GaBi (space group I4/m), at 4 GPa
functional: DFT-r2SCAN
lattice constant a: 11.05 Å
lattice constant c: 3.186 Å
mass density: 9.513 g/cm3
avg. NN distance rNN: 2.849 Å
smallest first-neighbour distance of bismuth: 2.939 Å
longest Bi bond length in the first coordination shell: 3.763 Å